DFT results

DFT (PBEsol) gives zinc-blende CdTe (space group F-43m) a unit cell volume of 270.8 Å³ and a number of formula units Z of 4.

HSEsol gives AgBr2 (space group C2/m) a unit cell volume (Z = 4) of 401.2 Å³.